Calculated properties

compound  space group  theory  remark  result
GaAl2Sb2As  P3m1  PET-OMat-S (machine-learned potential)  -  unit-cell volume (6 atoms) 169.0 Å³
In3Co2Ni  P4/mmm  PET-OMat-S (machine-learned potential)  -  unit-cell volume 92.44 Å³; number of formula units Z 1
C12H8N2O4S3  P2_12_12  r2SCAN+rVV10  -  unit-cell volume (58 atoms) 645.5 Å³; volume per atom 11.13 Å³
Pd2YGe  Pnma  r2SCAN  -  unit-cell volume 291.7 Å³; number of atoms in the cell 16
Sr3AgZn3  C2/m  r2SCAN  -  unit-cell volume 793.8 Å³; number of atoms in the cell 28; volume per atom 28.35 Å³
Sc2O2S  P-3m1  PET-OMat-S+D3(BJ) (machine-learned potential)  -  unit-cell volume (5 atoms) 67.05 Å³
SnHg2  Fm-3m  r2SCAN+rVV10  -  unit-cell volume 331.7 Å³; number of formula units Z 4; volume per atom 27.64 Å³
BaCaZnSn  F-43m  PET-OMat-S (machine-learned potential)  -  unit-cell volume (16 atoms) 519.7 Å³
Mn3Si  Pm-3n  MS-PBEl  doubtful  unit-cell volume 85.58 Å³; number of formula units Z 2
Cu3Ti  Fm-3m  r2SCAN  -  unit-cell volume (16 atoms) 201.6 Å³
FeTa5  C2/m  PBEsol  -  unit-cell volume 196.2 Å³; number of formula units Z 2
SnHfO4  Cmmm  PET-OMat-S (machine-learned potential)  -  unit-cell volume 152.2 Å³; number of formula units Z 2; volume per atom 12.69 Å³
Sc3Gd2Rb5O10  P2/c  r2SCAN+rVV10  -  unit-cell volume (Z = 2) 625.6 Å³
GaNi2Ti  P4/mmm  MS1  -  unit-cell volume 50.54 Å³; number of formula units Z 1
AlGa2P2Sb  P3m1  WC  -  unit-cell volume (Z = 1) 138.6 Å³; volume per atom 23.10 Å³
AlAs  -  SCAN  -  unit-cell volume (Z = 4) 182.3 Å³